DFT results

HSE predicts that Ag$_5$Cu$_3$ (space group P2/m) has a volume of the conventional unit cell of 125.1 Å³ and a number of atoms in the cell of 8. vdW-DF-cx predicts that 1T-iron diiodide has a unit cell volume (3 atoms) of 88.08 Å³. r²SCAN gives Hg$_3$BeS$_4$ (space group I-42m) a cell volume of 358.7 Å³ and a number of formula units Z of 2. PET-OMAD-S+D3(BJ) (machine-learned potential) gives In2Ga4AlN7 (space group Imm2) a volume of the unit cell of 338.9 Å³, a number of formula units Z of 2 and a volume per atom of 12.10 Å³. r²SCAN gives Zr$_4$C (space group Pm-3m) a unit cell volume (5 atoms) of 99.13 Å³. rSCAN predicts that lead hafnium oxide (PbHfO$_3$) (space group P4mm) has a unit cell volume of 70.49 Å³ and a number of atoms in the cell of 5. r²SCAN+U predicts that ScTiOsO$_6$ (space group P312) has a unit-cell volume (9 atoms) of 100.8 Å³ and a volume per atom of 11.20 Å³. r²SCAN+D3(BJ)-ATM gives RhTeBr (space group C2/m) a unit-cell volume (12 atoms) of 304.7 Å³ and a volume per atom of 25.39 Å³. GGA-PBEsol gives TaNbCrRu (space group P4mm) a volume of the conventional unit cell (4 atoms) of 59.50 Å³. r²SCAN gives Hf4MoAl3 (space group P4/mmm) a unit cell volume (Z = 1) of 148.2 Å³. SOGGA11 predicts that Mg3CdZr4Zn4 (space group I4mm) has a volume of the unit cell of 494.8 Å³ and a number of formula units Z of 2. PBE+U gives BaFeF$_5$ (space group P2$_1$2$_1$2$_1$) a cell volume (28 atoms) of 433.7 Å³ and a volume per atom of 15.49 Å³. GGA-PBEsol gives TaMoAuAl$_5$ (space group Pmm2) a conventional cell volume (Z = 1) of 123.3 Å³. r²SCAN+U gives K2BaFeO4 (space group I-4) a unit cell volume (Z = 2) of 290.2 Å³. SevenNet-0 (machine-learned potential) predicts that GeSiO4 (space group Pmmm) has a conventional cell volume of 106.4 Å³ and a number of atoms in the cell of 12. HSE06+D3(BJ) gives ZnSb$_2$S (space group R3m) a unit-cell volume (hexagonal axes) of 312.0 Å³ and a number of formula units Z of 3. PET-MAD-S 1.6 (machine-learned potential) predicts that RuSeTe (space group P2$_1$3) has a volume of the unit cell of 241.7 Å³, a number of atoms in the cell of 12 and a volume per atom of 20.14 Å³. r²SCAN predicts that Pd$_2$AuCu$_2$ (space group Cmcm) has a unit cell volume of 281.2 Å³ and a number of atoms in the cell of 20. GGA-PBEsol gives Ta$_3$SiC (space group Cmcm) a unit-cell volume (20 atoms) of 279.7 Å³. GGA-PBE predicts that sodium lithium carbonate (NaLiCO$_3$) (space group C2/m) has a cell volume V of 275.0 Å³ and a number of atoms in the cell of 24. r²SCAN gives RuCu$_3$Ti$_5$ (space group I-4m2) a cell volume (18 atoms) of 302.3 Å³ and a volume per atom of 16.79 Å³. PET-OMat-S (machine-learned potential) predicts that Mg$_4$Au$_3$In (space group R-3m) has a unit cell volume (hexagonal axes, 24 atoms) of 457.4 Å³. EAM (force field) gives nickel monoaluminide (NiAl) (space group R-3m) (remark: doubtful: it relaxed to a cell whose proportions differ from the given one's by over 8%) a unit-cell volume (hexagonal axes) of 164.2 Å³ and a number of formula units Z of 6. r²SCAN predicts that YbBe$_2$ (space group Fd-3m) has a volume of the conventional unit cell (Z = 8) of 349.9 Å³.